Formula & Symmetry & Theory & Calculated smallest direct gap including spin–orbit coupling (SOC) [eV] \\
\hline
monoclinic RbHgF$_2$ & Pm & r²SCAN & 3.20 \\
KAgBiCl5 & C2/c & r2SCAN+rVV10 & 2.27 \\